{"formula": "Fe2AlGe2", "sg": "P-4c2", "case": "(001) surface", "xc": "r2SCAN meta-GGA", "workfunction [eV]": 4.5}
{"formula": "TiNb2Ge6 (001)", "sg": "C222", "case": "6.8 Å slab", "xc": "r2SCAN meta-GGA", "workfunction [eV]": 4.2}
{"formula": "CaMgAuIn (010)", "sg": "Cmc2_1", "case": "15.6 Å slab", "xc": "MGGAC", "workfunction [eV]": 2.9}
{"formula": "Ni2MnGa", "sg": "I4/mmm", "case": "(112) surface", "xc": "r2SCAN meta-GGA", "workfunction [eV]": 4.7}
{"formula": "InRu2O6 (0001)", "sg": "P-3m1", "case": "In-terminated, with 3 O beneath", "xc": "r2SCAN meta-GGA", "workfunction [eV]": 5.6}
{"formula": "Tm2Mn3Si5 (100)", "sg": "P4/mnc", "case": "Mn-terminated, with Tm beneath", "xc": "r2SCAN meta-GGA", "workfunction [eV]": 4.0}
{"formula": "Ta2Ru4ZnSn (113)", "sg": "P4/mmm", "xc": "r2SCAN meta-GGA", "workfunction [eV]": 4.3}
{"formula": "ThNi2Al", "sg": "Pmma", "case": "(001) surface, no spin", "xc": "r2SCAN meta-GGA", "workfunction [eV]": 3.7}
{"formula": "Co5Si3 (11-22)", "sg": "P6_3/mcm", "xc": "r2SCAN meta-GGA", "workfunction [eV]": 4.7}
{"formula": "SrAg2Al3 (10-10)", "sg": "P6/mmm", "case": "SrAl-terminated, with Ag beneath", "xc": "r2SCAN meta-GGA", "workfunction [eV]": 3.1}
{"formula": "BaInSb", "sg": "Pnma", "case": "(210) surface", "xc": "r2SCAN+rVV10", "workfunction [eV]": 3.3}
{"formula": "Ni2HfGe2", "sg": "P4/nmm", "case": "(100) surface, 7.5 Å film", "xc": "r2SCAN-L", "workfunction [eV]": 4.3}